Formula; Symmetry; Method; Total magnetic moment per atom [μB/atom]
TiAg₂Al; P4/mmm; rMS-RPBEl; 0.3